Crystal; Space group; Functional; Result
Zr₂O₄(CO₂); #2; r2SCAN+rVV10; calculated minimum direct band gap 4.82 eV
YPt₄Ge₁₂; #204; DFT (r2SCAN); "ratio of absorption cross-section to particle volume for a small sphere suspended in water at wavelengths of 400 to 700 nm 12 μm²/μm³; ratio of absorption cross-section to particle volume for a small sphere suspended in water at wavelengths of 700 to 1350 nm 5.9 μm²/μm³"
CaCdV₂O₇; #5; PET-OMAD-S (machine-learned potential); volume 14 Å³/atom
Hf4CO; P21/c; DFT (r2SCAN); "reflectivity (450 nm) 40 %; reflectivity (550 nm) 42 %; reflectivity (633 nm) 47 %; reflectivity (650 nm) 48 %"